We ran WC on ordered Sn0.75Si0.25C (P-43m, cubic) (remark: doubtful: it includes the strain energy of another functional's geometry) and found that its energy of mixing from SiC and SnC in the F-43m structure is 62.03 meV/atom.